Computed values

compound; space group; theory; result
CrCl3; C2/m, No. 12; PBE+U; volume of the unit cell (16 atoms) 435.0 Å³
WRh5Pt6; Immm, No. 71; r²SCAN; "volume of the unit cell (24 atoms) 351.1 Å³; volume per atom 14.63 Å³"
SrPd3Be; Pm-3m, No. 221; r²SCAN; volume of the unit cell (5 atoms) 86.35 Å³
Ba2ZnGeSi2; Fmmm, No. 69; r²SCAN; "volume of the unit cell 1262 Å³; number of formula units Z 8"
InAl2GaO6; R3, No. 146; r²SCAN; "volume of the unit cell (hexagonal axes) 289.6 Å³; number of formula units Z 3"
Mg2SiO4; P-3m1, No. 164; r²SCAN; "volume of the unit cell 145.2 Å³; number of formula units Z 2; volume per atom 10.37 Å³"
Hg7SeSTe5; Cm; WC; "volume of the unit cell (Z = 2) 880.8 Å³; volume per atom 31.46 Å³"
Sc16InGe7Se32; P-43m, No. 215; r²SCAN; "volume of the unit cell 1446 Å³; number of formula units Z 1"
CsAsF4; C2, No. 5; PBEsol+D3(BJ); volume of the unit cell (12 atoms) 236.6 Å³
L11 PtCu; -; PBEsol; volume of the unit cell (hexagonal axes, 6 atoms) 80.44 Å³
Cd3PI3; Pm, No. 6; LDA; "volume of the unit cell (7 atoms) 232.3 Å³; volume per atom 33.19 Å³"
Ca2CoSbO6; P21/c, No. 14; r²SCAN+U; "volume of the unit cell 231.4 Å³; number of atoms in the cell 20; volume per atom 11.57 Å³"
InAlO3; I4/mcm, No. 140; PBE; "volume of the unit cell (20 atoms) 205.3 Å³; volume per atom 10.27 Å³"
AgYSTe; R3m, No. 160; SevenNet-l3i5 (machine-learned potential); "volume of the unit cell (hexagonal axes) 300.0 Å³; number of atoms in the cell 12"
Os4Al5; I4/mmm; r²SCAN; "volume of the unit cell 253.1 Å³; number of atoms in the cell 18; volume per atom 14.06 Å³"
NiFeHTeO6; P21, No. 4; r²SCAN+U; "volume of the unit cell 199.6 Å³; number of formula units Z 2"
NaAgZnSiTe4; I-4; LDA; "volume of the unit cell 469.8 Å³; number of formula units Z 2"
Sc2Pd2Zn; C2/m, No. 12; SOGGA; volume of the unit cell (Z = 2) 174.9 Å³
SrCd6Zn2Ag2; Amm2, No. 38; r²SCAN; "volume of the unit cell (Z = 2) 477.5 Å³; volume per atom 21.70 Å³"
MoCoGaC; P-3m1, No. 164; PET-OMat-S (machine-learned potential); "volume of the unit cell 96.08 Å³; number of formula units Z 2"
A15 V3Si; Pm-3n; PET-OMATPES (a learned potential that was trained on r²SCAN), at its own relaxed structure and not DFT's; volume of the unit cell (Z = 2) 102.6 Å³
Hg2ZnTe3; Imm2, No. 44; PBE; "volume of the unit cell 410.6 Å³; number of formula units Z 2"
La3LuTe2SeS; Pm, No. 6; PBEsol; volume of the unit cell (Z = 1) 220.9 Å³
Cd2TeSe; P3m1; Stillinger-Weber (force field); "volume of the unit cell 122.9 Å³; number of atoms in the cell 4; volume per atom 30.73 Å³"
Pr5PdSb2; Pnma, No. 62; r²SCAN+rVV10; "volume of the unit cell 965.8 Å³; number of formula units Z 4"
In6NP4As; P3m1, No. 156; GFN1-xTB (tight binding); volume of the unit cell (12 atoms) 302.3 Å³
Ir3Ni4; I4/mmm, No. 139; PBEsol; volume of the unit cell (Z = 2) 168.8 Å³
AgInSbS4; Imma, No. 74; BEEF-vdW; volume of the unit cell (28 atoms) 679.2 Å³
EuIr2B2; Fddd; r²SCAN; "volume of the unit cell 600.8 Å³; number of formula units Z 8; volume per atom 15.02 Å³"
InAlSb2; P3m1, No. 156; r²SCAN+D3(BJ); "volume of the unit cell 127.1 Å³; number of atoms in the cell 4"
Zn3Sb2; C2/m, No. 12; PET-MAD-S 1.6 (machine-learned potential); "volume of the unit cell 504.9 Å³; number of formula units Z 4"
K4NaLiB2P4; Cm, No. 8; SOGGA; "volume of the unit cell 598.6 Å³; number of formula units Z 2"